formula, space group, functional, isochoric heat capacity (50 K) [J/(mol K)], isochoric heat capacity (100 K) [J/(mol K)], isochoric heat capacity (200 K) [J/(mol K)], isochoric heat capacity (298 K) [J/(mol K)], isochoric heat capacity (600 K) [J/(mol K)], isochoric heat capacity (1000 K) [J/(mol K)]
MgCdTe2, Pmn21, r²SCAN+rVV10, 45.6, 72.8, 90.8, 95.6, 98.8, 99.2
RbSbBrF3, P-1, r2SCAN, 62.4, 96.6, 124.2, 135.6, 145.8, 148.2